r2SCAN gives VTa2B6 (space group P6/mmm) an incompressibility of 285 GPa. r2SCAN+rVV10 gives HgCs2GeTe4 (space group I-42m) an incompressibility of 19 GPa.